Formula, Symmetry, Method, Result
BAs (boron arsenide), "P3m1, No. 156", r2SCAN+rVV10, cell volume (Z = 2) 74.17 Å³
In3B3P5As, P3m1, PBE, volume of the conventional unit cell 226.4 Å³; number of atoms in the cell 12; volume per atom 18.86 Å³
Heusler HfNi2Al, Fm-3m, PBEsol, unit cell volume (16 atoms) 218.4 Å³; volume per atom 13.65 Å³
Li2MgHfO4, "I-4m2, No. 119", r2SCAN, volume of the conventional unit cell 156.6 Å³; number of formula units Z 2
CsCNSe, "Pnma, No. 62", MACE-MPA-0 (machine-learned potential), conventional cell volume (16 atoms) 503.3 Å³; volume per atom 31.46 Å³
AgCuO2, "C2/m, No. 12", PBEsol, unit cell volume (Z = 2) 94.90 Å³
TiSiO4 (titanium orthosilicate), "I-4, No. 82", MACE-MPA-0 (machine-learned potential), volume of the unit cell 231.6 Å³; number of formula units Z 2
La4SbTe2, "I-42d, No. 122", PBEsol, unit cell volume 859.6 Å³; number of atoms in the cell 28
Au2CuInSn4, P2/m, MACE-MPA-0 (machine-learned potential), unit-cell volume (8 atoms) 195.1 Å³
ZnSn2Sb3, "P-4m2, No. 115", r2SCAN+rVV10, unit cell volume 155.7 Å³; number of atoms in the cell 6; volume per atom 25.95 Å³
LaGaSe3, "R3c, No. 161", SevenNet-0 (machine-learned potential), unit-cell volume (hexagonal axes) 943.3 Å³; number of formula units Z 6
Nb2WVO8, "Pmmm, No. 47", PBEsol, volume of the unit cell 133.8 Å³; number of formula units Z 1; volume per atom 11.15 Å³
CaAlIn, "I4/mmm, No. 139", PET-OMat-S (machine-learned potential), cell volume (12 atoms) 309.5 Å³
Au3TaS3Te, R3m, PET-MAD-S 1.6 (machine-learned potential), unit-cell volume (hexagonal axes) 632.5 Å³; number of formula units Z 3; volume per atom 26.36 Å³
Sr2MgGe2O7, "P-421m, No. 113", PBEsol, unit-cell volume (24 atoms) 354.0 Å³
NbAu3, "R-3m, No. 166", PET-OMat-S (machine-learned potential), cell volume (hexagonal axes) 219.9 Å³; number of atoms in the cell 12
Rb2SSe2, "Cmc21, No. 36", PET-OMat-S (machine-learned potential), volume of the conventional unit cell (Z = 4) 710.1 Å³
Pt3Zn5Sn2, I-43m, r2SCAN, unit-cell volume 724.0 Å³; number of atoms in the cell 40; volume per atom 18.10 Å³
CoNiAl2, "P4/mmm, No. 123", PBEsol, unit-cell volume (Z = 1) 46.08 Å³; volume per atom 11.52 Å³
Sc31N32, "Pm-3m, No. 221", r2SCAN, volume of the conventional unit cell (63 atoms) 727.0 Å³
TaAs (tantalum arsenide), "P-62m, No. 189", HSE06, volume of the unit cell 118.3 Å³; number of atoms in the cell 6
HfSn2GeO8, "Cmmm, No. 65", r2SCAN, unit cell volume 275.9 Å³; number of atoms in the cell 24
HfZrN2, "C2, No. 5", SevenNet-l3i5 (machine-learned potential), conventional cell volume (24 atoms) 286.9 Å³
columbite titanium dioxide, -, PBE, cell volume (12 atoms) 126.0 Å³
Am2(C2O4)3·6H2O, "P-1, No. 2", r2SCAN+rVV10, conventional cell volume 380.0 Å³; number of formula units Z 1
Fe6IrGe, "R-3m, No. 166", r2SCAN, unit cell volume (hexagonal axes) 300.0 Å³; number of formula units Z 3
Nb4IrCu3, P4/mmm, PBEsol, conventional cell volume (Z = 1) 118.2 Å³; volume per atom 14.77 Å³
InNb6Se2S6, "P-3, No. 147", r2SCAN+rVV10, cell volume V 285.2 Å³; number of atoms in the cell 15; volume per atom 19.01 Å³
Ti2N2O, Cmc21, PBE, unit cell volume (Z = 4) 333.9 Å³
N-niobium pentoxide, "C2/m, No. 12", r2SCANh, volume of the conventional unit cell 1570 Å³; number of formula units Z 16; volume per atom 14.02 Å³
Ag2ZnSc2S5, "Cm, No. 8", r2SCAN, unit cell volume (20 atoms) 463.8 Å³
ScPdSn, "F-43m, No. 216", HSE06, cell volume 258.5 Å³; number of formula units Z 4